DFT results

IrPS [#14] | hybrid DFT (HSE06) | theoretical smallest direct gap: 2.51 eV | theoretical E_g^SOC: 2.15 eV | theoretical direct band gap with SOC: 2.52 eV
Zn2GeSe4 [#121] | DFT (r2SCAN) (remark: signs depend on the cell's orientation) | linear electro-optic coefficient r41: 4.16 pm/V | linear electro-optic coefficient r63: 3.80 pm/V
LaGaOTe2 [#29] | DFT (PBEsol) | electron effective mass: 0.42 m_e
Bi4ZnO9 [#13] | hybrid DFT (HSE06) (remark: with spin-orbit coupling) | signed distance to the hull of all other phases (positive above): 104 meV atom⁻¹
hexagonal MoS2 (0001) on a hexagonal MoSe2 (0001) substrate | r2SCAN+rVV10 | work of separation: 0.376 J/m² | shortest nearest-neighbour distance across the interface: 3.62 Å | potential step due to the interface dipole: 0.0665 eV
barium tellurite (BaTeO3) [#11], chlorine atom occupying an oxygen lattice site (Cl(O)), site 2e, (x, y, z) = (0.85, 0.25, 0.89), μ limit with the lowest defect E_form | r2SCAN with HSE06 band edges (remark: further charges may be stable) | defect formation energy at mid-gap: 0.87 eV
Ga5Al3N8 [#38] | TPSS | theoretical minimum direct band gap: 2.426 eV
CsCrP2S7 [C2] | r2SCAN and HSE06 | highest infrared-active longitudinal optical mode frequency: 622 cm⁻¹
silicon diselenide (SiSe2) [#122], bromine atom occupying a selenium lattice site (Br(Se)) | r2SCAN+rVV10 with HSE06 band edges | FWHM at room temperature of the luminescence from hole capture by a centre of charge 0: 0.52 eV
WMo4S10 [#8] | r2SCAN+D3(BJ) | directional harmonic mean hole mass ⟨1/m_h*⟩⁻¹: 0.703 m_e
Y8P3OSe4 [R-3m] | DFT (r2SCAN) | imaginary dielectric function ε_2 (interband only) at 0.5 eV: 39 | imaginary dielectric function ε_2 (interband only) at 0.75 eV: 18 | imaginary dielectric function ε_2 (interband only) at 1 eV: 12 | imaginary dielectric function ε_2 (interband only) at 1.25 eV: 5.4 | imaginary dielectric function ε_2 (interband only) at 1.5 eV: 5.4 | imaginary dielectric function ε_2 (interband only) at 2 eV: 3.5
Zn4O(AsO4)2 [#14], interstitial oxygen (O(i)) | r2SCAN with HSE06 band edges | no. of unpaired e⁻ (charge +1): 1 | no. of unpaired e⁻ (charge 0): 0.00 | no. of unpaired e⁻ (charge -1): 1 | no. of unpaired e⁻ (charge -2): 0.00
ScCuPtSn [#216] | DFT (PBEsol) | mean atomic volume: 16.7 Å^3/atom
AgCuO2 [#12], p-type transport | r2SCAN with spin–orbit coupling (remark: The undoped crystal's own electrons and holes change the coefficient by 10 μV/K or more up to 10²⁰ per cm³ at 300 K, up to 10²¹ at 600 K and up to 10²¹ at 900 K, and the second set's often at heavier doping and lower temperature too. Those values, of which some even have their sign reversed, hang on the overlap, and on giving electrons and holes the same relaxation time. r2SCAN can close a real gap. HSE06 gives these bands a gap of 0.83 eV) | Seebeck coefficient (1e+18 cm⁻³ doping, 900 K): -21 μV/K | Seebeck coefficient (1e+19 cm⁻³ doping, 900 K): -20 μV/K | Seebeck coefficient (1e+20 cm⁻³ doping, 900 K): -13 μV/K | Seebeck coefficient (1e+21 cm⁻³ doping, 900 K): 48 μV/K
ScAgCu2F8 [#82], +1.2% biaxial strain parallel to (001) | PBE0 | largest on-site spin moment: 0.850 μB
Ba3Sr2Bi3 [#193] | r2SCAN+rVV10 | barium electric field gradient (V_zz): -7.14 ×10²¹ V/m² | asymmetry parameter η of the Ba EFG tensor: 0.35 | Ba quadrupolar coupling constant C_Q (absolute value): 40.8 MHz | Ba NQR frequency ν_NQR (highest line): 20.8 MHz | strontium electric field gradient (V_zz): 0.95 ×10²¹ V/m² | asymmetry parameter η of the Sr EFG tensor: 0.00
Zr2TiNi4As4 [Pm] | DFT (r2SCAN) | C46: -0.4 GPa
Ta5TiCN5 [#156] | BEEF-vdW | mean atomic volume: 10.9 Å^3/atom
Zr6PdSb [#200] | DFT (PBEsol) | bulk modulus: 120 GPa
Mg2CdSnS4 [#160] | PET-MAD-S 1.6 (machine-learned potential) (remark: without LO-TO splitting) | highest Γ-point phonon frequency: 350 cm⁻¹
Tb3WO6(BO3) [#173], silicon atom occupying a boron lattice site (Si(B)) | r2SCAN with HSE06 band edges | FWHM at room temperature of the luminescence from hole capture by a centre of charge 0: 0.91 eV
barium nitridoborate (Ba3B2N4) [#71] | DFT (r2SCAN) | average net Bader charge per Ba atom: 1.49 e | average net Bader charge per B atom: 2.04 e | average net Bader charge per N atom: -2.14 e
CaYTiPt2 [#119] | hybrid DFT (HSE06) | lowest q = 0 optical phonon frequency ν_opt (minus sign if imaginary): 72.56 cm⁻¹
RbScSn2F8 [#2] | r2SCAN shifted to the HSE06 gap | refractive index in the long-wavelength limit: 1.68 | high-frequency dielectric constant ε_∞: 2.81 | 589 nm refractive index: 1.72 | double refraction at long wavelengths: 0.178 | refractive-index anisotropy at 589 nm: 0.226 | Abbe value: 21
Na4TeO5 [#79] | DFT (r2SCAN) | formation energy from the elements: -1.66 eV/atom
LaYV2O8 [#119] | DFT (r2SCAN) | bulk modulus: 125 GPa
CaCuGe2O6 [#15] | r2SCAN+U | magnetic moment: 0.00 μB per atom
InGa2SbAs4 [#25], cell parameters taken from InGa2AlAs4 | MACE-MPA-0 (machine-learned potential) | lowest q = 0 optical phonon frequency ν_opt (minus sign if imaginary): -38.30 cm⁻¹
Pt2SnBi [#187] | DFT (r2SCAN) | mean atomic volume: 21.6 Å^3/atom
cubic yttrium oxide, tin atom occupying an yttrium lattice site (Sn(Y)), 8a site at (0, 0, 0) | DD-RSH-CAM | FWHM at room temperature of the luminescence from hole capture by a centre of charge -2: 0.71 eV
NaSeO4 [P-1], on the lattice of NaSO4 | HSE06+BSE | binding energy of the lowest Q = 0 exciton: 2.908 eV | energy of the lowest optically active exciton: 4.535 eV | onset of the high-absorption region (α ≥ 10/μm): 4.743 eV | power reflection coefficient at 589 nm: 7.272 % | 589 nm refractive index: 1.738
ZrPdAl2 [#123] | DFT (r2SCAN) | Pd quadrupolar coupling constant C_Q (absolute value): 13.9 MHz | Pd NQR frequency ν_NQR (highest line): 4.16 MHz | aluminum electric field gradient (V_zz): -1.16 ×10²¹ V/m² | asymmetry parameter η of the Al EFG tensor: 0.00 | Al quadrupolar coupling constant C_Q (absolute value): 4.12 MHz | Al NQR frequency ν_NQR (highest line): 1.23 MHz